{"formula": "scheelite-type KTcO4", "sg": "I41/a", "xc": "r2SCAN shifted to the HSE06 gap", "refractive index extrapolated to infinite wavelength": 1.92, "ε_∞": 3.68, "n(589 nm)": 1.98, "long-wavelength birefringence": 0.007, "optical birefringence at 589 nm": 0.006, "Abbe number": 22}
{"formula": "PbHgCdF₆", "sg": "No. 163", "xc": "r2SCAN shifted to the HSE06 gap", "refractive index extrapolated to infinite wavelength": 1.69, "ε_∞": 2.86, "n(589 nm)": 1.73, "long-wavelength birefringence": 0.033, "optical birefringence at 589 nm": 0.033, "Abbe number": 27}
{"formula": "Pt₂SbTe₃", "sg": "No. 164", "xc": "r2SCAN+rVV10", "real part ε_1 of the complex permittivity for 633 nm light": -1.9, "ε″(633 nm)": 24}
{"formula": "C₁₀H₁₈P₂Pb", "sg": "No. 15", "xc": "r2SCAN+rVV10", "per-atom electron population of the occupied P(3p) states": 3.1, "P 3p-band center vs. VBM (occupied states) [eV]": -2.84, "per-atom electron population of the occupied H(1s) states": 0.6, "H 1s-band center vs. VBM (occupied states) [eV]": -5.29}
{"formula": "Sn₃PoS₈", "sg": "No. 166", "xc": "HSE", "theoretical single-layer band gap [eV]": 1.87}
{"formula": "phosphorus pentoxide", "sg": "No. 11", "xc": "HSE", "theoretical smallest direct band-gap energy E_g,dir [eV]": 7.06}
{"formula": "Fe₄PdAl₅", "sg": "No. 123", "xc": "r²SCAN", "Fe 3d projected DOS at the Fermi level (states/eV per Fe atom)": 0.81, "Pd 4d projected DOS at the Fermi level (states/eV per Pd atom)": 0.16, "Al 3p projected DOS at the Fermi level (states/eV per Al atom)": 0.14}
{"formula": "YZn₂Ge", "sg": "No. 123", "case": "+1.6% isotropic strain within the (001) plane", "xc": "r²SCAN", "lowest Γ-point phonon frequency excluding acoustic modes (imaginary reported as negative) [1/cm]": 42.83}
{"formula": "Ba2Ag(PO4)2", "sg": "C2/m", "xc": "r²SCAN", "theoretical smallest direct band-gap energy E_g,dir [eV]": 0.91}
{"formula": "V5Fe2", "sg": "C2/m", "xc": "r²SCAN", "max. atomic-sphere spin moment m_s [Bohr magnetons]": 1.98}
{"formula": "beryllium sulfide", "sg": "No. 136", "xc": "rVV10", "E − E_WZ [meV atom⁻¹]": 53.60}
{"formula": "KH₂ICl₈", "sg": "No. 2", "xc": "HSE", "theoretical bandgap [eV]": 2.74}
{"formula": "barium bismuth niobate", "sg": "No. 139", "xc": "r²SCAN", "E_f [eV per atom]": -2.45}
{"formula": "Tb6IrBr10", "sg": "P-1", "xc": "r2SCAN+rVV10", "cell volume per atom [Å³/atom]": 31.0}
{"formula": "α-divanadium carbide", "xc": "r²SCAN", "300 K resistivity of 8-nm-wide square nanowires from r2SCAN, corrected for spin-orbit interaction where applicable [uOhm cm]": 61.4, "electron Drude lifetime τ_D at T = 300 K from r2SCAN, with spin–orbit correction if any [fs]": 15.4, "phonon-limited resistivity at 77 K from the Ziman formula (r2SCAN, including any spin-orbit correction) [uOhm cm]": 4.30, "plasma frequency (r2SCAN, with any SOC correction) [eV]": 2.52, "phonon-limited (1/ρ)(dρ/dT) at T = 300 K [% per K]": 0.426, "r2SCAN electrical resistivity anisotropy ratio (max/min, including any SOC correction)": 1.80}
{"formula": "Sr₃Ni₄In₂", "sg": "No. 12", "xc": "r²SCAN", "CIELAB lightness": 78, "a* coordinate in CIELAB color space": 0.00, "b* value": 1, "CIELAB chroma C*": 1}
{"formula": "RbInSb", "sg": "No. 12", "xc": "r2SCAN+rVV10 shifted to the HSE06 gap", "refractive index extrapolated to infinite wavelength": 3.40, "ε_∞": 11.6, "n(589 nm)": 3.72, "long-wavelength birefringence": 0.649, "optical birefringence at 589 nm": 1.015, "direct optical absorption onset E_onset at 1 μm⁻¹ [eV]": 0.73}
{"formula": "Ti₃Si₅C₈", "sg": "No. 156", "xc": "PET-MAD-S 1.6 (machine-learned potential)", "lowest Γ-point phonon frequency excluding acoustic modes (imaginary reported as negative) [1/cm]": 68.21, "average lattice thermal conductivity at 300 K [W m⁻¹ K⁻¹]": 107.6, "lattice contribution to the thermal conductivity normal to the c axis at 300 K [W m⁻¹ K⁻¹]": 138.9, "c-axis κ_lat at 300 K [W m⁻¹ K⁻¹]": 44.98, "isotopically pure lattice thermal conductivity κ_pure at 300 K, averaged over x, y and z [W m⁻¹ K⁻¹]": 120.3}
{"formula": "MgAg2Sn", "sg": "P4/mmm", "xc": "GGA-PBEsol", "stiffness matrix element C33 [GPa]": 111.0, "stiffness matrix element C44 [GPa]": 24.26, "Voigt-Reuss-Hill Poisson ratio ν_VRH": 0.362, "v_L (polycrystal) [km s⁻¹]": 3.782, "polycrystalline transverse sound velocity [km s⁻¹]": 1.758, "Debye temperature from elastic constants [K]": 221.3}
{"formula": "amorphous Ge21Se79", "xc": "r2SCAN+rVV10", "remark": "a learned potential made the glass; this method failed its lab check; its conductivities tend to be low", "Allen–Feldman (AF) thermal conductivity at T = 300 K [W m⁻¹ K⁻¹]": 0.131, "thermal diffusivity at 300 K [mm²/s]": 0.103}
{"formula": "LiCl₂", "sg": "No. 2", "xc": "r2SCAN+rVV10", "electron effective mass m* [m_e]": 1.90}
{"formula": "orthorhombic OsB2", "sg": "Pmmn", "xc": "DFT-LDA", "shear modulus of a randomly oriented polycrystal [GPa]": 180, "effective isotropic Young modulus Y [GPa]": 459, "Poisson's ratio of a randomly oriented polycrystal": 0.276, "stiffness matrix element C11 [GPa]": 588, "stiffness matrix element C12 [GPa]": 195, "stiffness matrix element C13 [GPa]": 139, "experimental value": "Young's modulus 410 GPa"}
{"formula": "Ba₂SiTe₄", "sg": "No. 11", "xc": "r2SCAN + SOC", "undoped electrical conductivity over relaxation time at 600 K [×10¹⁸ per Ω m s]": 2e-05, "undoped electrical conductivity over relaxation time at 900 K [×10¹⁸ per Ω m s]": 0.0023}
{"formula": "Ti₂CoAl₃", "sg": "No. 166", "case": "P = 8 GPa", "xc": "optB88-vdW", "cell volume per atom [Å³/atom]": 14.0}
{"formula": "Fe2CoGaC", "sg": "C2/m", "xc": "r²SCAN", "first-neighbor distance r(Co–C) [Å]": 1.89, "first-neighbor distance r(Fe–C) [Å]": 1.91, "first-neighbor distance r(Co–Ga) [Å]": 2.61}
{"formula": "NiPdTe", "sg": "No. 62", "xc": "r2SCAN+rVV10", "plasma frequency ω_p along a [eV]": 3.13, "ω_p (E ∥ b) [eV]": 4.35, "intraband plasma frequency for c-axis polarisation [eV]": 3.13, "free-carrier plasma frequency along the direction where it is highest [eV]": 4.35}
{"formula": "Ag₂CuIn₄", "sg": "No. 12", "case": "P = 2 GPa", "xc": "DFT-LDA", "DOS near E_F (about ±0.2 eV) [states/eV per atom]": 0.367}
{"formula": "NaTlBr₄", "sg": "No. 63", "xc": "r2SCAN+rVV10", "electron effective mass m* [m_e]": 0.58}
{"formula": "La₂SeS", "sg": "No. 166", "xc": "r2SCAN+rVV10", "remark": "metallic, and in good metals electrons carry most of the heat", "Pugh's ratio B/G": 2.03, "v_l [km s⁻¹]": 4.69, "transverse sound velocity [km s⁻¹]": 2.56, "average acoustic velocity [km s⁻¹]": 2.85, "T_Debye [K]": 284, "minimum lattice thermal conductivity [W m⁻¹ K⁻¹]": 0.61}
{"formula": "CaGeO3 perovskite", "sg": "Pnma", "case": "-1.5% biaxial strain in the (100) plane", "xc": "r2SCAN+D3(BJ)", "strain-induced change in total energy [meV atom⁻¹]": 6.105, "average in-plane normal stress (+ tensile, − compressive) [GPa]": -6.486}
{"formula": "monoclinic zirconia", "case": "Li at an interstitial site, growth conditions most conducive to defect formation", "xc": "r2SCAN with HSE06 band edges", "remark": "further charges may be stable", "E_form at the VBM (q = +1) [eV]": -3.27}
{"formula": "YMgInS4", "sg": "Imma", "case": "at 300 K", "xc": "r²SCAN", "lattice thermal conductivity along the a axis [W m⁻¹ K⁻¹]": 6.7, "κ_L along b [W m⁻¹ K⁻¹]": 6.7, "lattice thermal conductivity along [001] [W m⁻¹ K⁻¹]": 6.1}